Calculated properties

| crystal | symmetry | method | result |
|---|---|---|---|
| GeSi7 | R3m, No. 160 | DFT-r2SCAN | conventional cell volume (hexagonal axes) 490.7 Å³; number of formula units Z 3; volume per atom 20.44 Å³ |
| BaAg2Si | P63/mmc | DFT-PBEsol | conventional cell volume (8 atoms) 196.4 Å³; volume per atom 24.55 Å³ |